r2SCAN run on trigonal MnRaPoO₆ in No. 149 finished: nearest neighbours (Mn–O) = 1.91 Å, nearest neighbours (Po–O) = 2.05 Å, nearest neighbours (Ra–O) = 2.77 Å
r2SCAN run on tetragonal RuTbAsO in No. 129 finished: nearest neighbours (Tb–O) = 2.27 Å, nearest neighbours (Ru–As) = 2.41 Å
r²SCAN+rVV10 run on trigonal V₂AgS₄ in No. 156 finished: nearest neighbours (V–S) = 2.34 Å, nearest neighbours (Ag–S) = 2.41 Å
r2SCAN run on tetragonal Co₄ZrGe₂ in No. 136 finished: nearest neighbours (Co–Ge) = 2.36 Å, nearest neighbours (Zr–Ge) = 2.84 Å
r2SCAN run on monoclinic lithium hexafluorozirconate in No. 15 finished: nearest neighbours (Li–F) = 1.84 Å, nearest neighbours (Zr–F) = 2.02 Å
r2SCAN run on orthorhombic RuNb₁₁ in No. 71 finished: nearest neighbours (Nb–Ru) = 2.77 Å, nearest neighbours (Nb–Nb) = 2.79 Å
r2SCAN run on monoclinic Mg₂SrBa₆ in No. 12 finished: nearest neighbours (Ba–Mg) = 3.81 Å, nearest neighbours (Sr–Mg) = 3.83 Å
r²SCAN+rVV10 run on rhombohedral PuIn₂KBr₆ in No. 146 finished: nearest neighbours (Pu–Br) = 2.86 Å, nearest neighbours (K–Br) = 3.16 Å, nearest neighbours (In–Br) = 3.21 Å
r2SCAN run on Hf3NbC2As2 in P3m1 finished: nearest neighbours (Nb–C) = 2.29 Å, nearest neighbours (Hf–C) = 2.30 Å, nearest neighbours (Nb–As) = 2.66 Å, nearest neighbours (Hf–As) = 2.71 Å
r²SCAN+rVV10 run on triclinic C₈H₁₁NO₇ in No. 2 finished: nearest neighbours (H–O) = 0.97 Å, nearest neighbours (H–N) = 1.02 Å, nearest neighbours (C–H) = 1.08 Å, nearest neighbours (C–O) = 1.24 Å, nearest neighbours (C–C) = 1.38 Å
r²SCAN+rVV10 run on orthorhombic HfAg₂Rb₂Te₄ in No. 21 finished: nearest neighbours (Hf–Te) = 2.74 Å, nearest neighbours (Ag–Te) = 2.81 Å, nearest neighbours (Rb–Te) = 3.79 Å
r2SCAN run on rhombohedral sodium hexafluorogallate in No. 148 finished: nearest neighbours (Ga–F) = 1.89 Å, nearest neighbours (Na–F) = 2.25 Å
r2SCAN run on AlZr₂N MAX phase finished: nearest neighbours (Zr–N) = 2.27 Å, nearest neighbours (Zr–Al) = 2.98 Å
r2SCAN run on hexagonal Zn₄IrRhGe₂ in No. 187 finished: nearest neighbours (Ir–Ge) = 2.39 Å, nearest neighbours (Rh–Ge) = 2.39 Å, nearest neighbours (Rh–Zn) = 2.62 Å, nearest neighbours (Ir–Zn) = 2.65 Å
r2SCAN run on BaBiVO5 in P-1 finished: nearest neighbours (V–O) = 1.68 Å, nearest neighbours (Bi–O) = 2.09 Å, nearest neighbours (Ba–O) = 2.69 Å
r2SCAN run on monoclinic GaAg₂Sr₂ in No. 12 finished: nearest neighbours (Ag–Ga) = 2.67 Å, nearest neighbours (Sr–Ag) = 3.28 Å
r2SCAN run on orthorhombic MgVO₅As in No. 19 finished: nearest neighbours (As–O) = 1.67 Å, nearest neighbours (V–O) = 1.87 Å, nearest neighbours (Mg–O) = 1.94 Å
r2SCAN run on cubic SnIrV₆ in No. 200 finished: nearest neighbours (V–V) = 2.31 Å, nearest neighbours (V–Ir) = 2.68 Å, nearest neighbours (V–Sn) = 2.73 Å
r2SCAN run on rhombohedral Mo₆EuSe₈ in No. 148 finished: nearest neighbours (Mo–Se) = 2.52 Å, nearest neighbours (Eu–Se) = 2.93 Å
r²SCAN+rVV10 run on C16H12O5Zn in P2/c finished: nearest neighbours (H–O) = 0.99 Å, nearest neighbours (H–C) = 1.08 Å, nearest neighbours (C–O) = 1.27 Å, nearest neighbours (C–C) = 1.35 Å, nearest neighbours (Zn–O) = 1.95 Å
r²SCAN+U+rVV10 run on monoclinic nickel trifluoride in No. 12 finished: nearest neighbours (Ni–F) = 1.79 Å
r²SCAN+U+rVV10 run on CuOsCl6 in C2/m finished: nearest neighbours (Os–Cl) = 2.27 Å, nearest neighbours (Cu–Cl) = 2.28 Å
r2SCAN run on La2MgRh2 in P4/mbm finished: nearest neighbours (La–Rh) = 2.86 Å, nearest neighbours (Mg–Rh) = 2.97 Å
r2SCAN run on rock-salt LaN in Fm-3m finished: nearest neighbours (La–N) = 2.65 Å
r2SCAN run on ZrTi2Rh in P4/mmm finished: nearest neighbours (Ti–Rh) = 2.68 Å, nearest neighbours (Zr–Ti) = 2.98 Å
r2SCAN run on tetragonal AgTl₂NaF₈ in No. 119 finished: nearest neighbours (Tl–F) = 2.29 Å, nearest neighbours (Na–F) = 2.40 Å, nearest neighbours (Ag–F) = 2.46 Å
r2SCAN run on Ho7Au2Te2 in C2/m finished: nearest neighbours (Ho–Au) = 2.90 Å, nearest neighbours (Ho–Te) = 3.07 Å
r2SCAN run on orthorhombic Al₂ZnSr₆ in No. 71 finished: nearest neighbours (Al–Al) = 2.58 Å, nearest neighbours (Sr–Al) = 3.34 Å, nearest neighbours (Sr–Zn) = 3.54 Å
r2SCAN run on orthorhombic PtIrY₂Si₄ in No. 38 finished: nearest neighbours (Ir–Si) = 2.34 Å, nearest neighbours (Pt–Si) = 2.35 Å, nearest neighbours (Y–Si) = 3.09 Å, nearest neighbours (Y–Pt) = 3.15 Å
r2SCAN run on Ra2Y(BO3)2Cl in P21/m finished: nearest neighbours (B–O) = 1.36 Å, nearest neighbours (Y–O) = 2.26 Å, nearest neighbours (Ra–O) = 2.72 Å, nearest neighbours (Ra–Cl) = 3.22 Å
r2SCAN run on Ca4PtGa3 in Pmm2 finished: nearest neighbours (Pt–Ga) = 2.51 Å, nearest neighbours (Ga–Ga) = 2.64 Å, nearest neighbours (Ca–Pt) = 3.02 Å, nearest neighbours (Ca–Ga) = 3.07 Å
r2SCAN run on monoclinic BiGa₂AlB₄O₁₂ in No. 5 finished: nearest neighbours (B–O) = 1.36 Å, nearest neighbours (Al–O) = 1.88 Å, nearest neighbours (Ga–O) = 1.92 Å, nearest neighbours (Bi–O) = 2.37 Å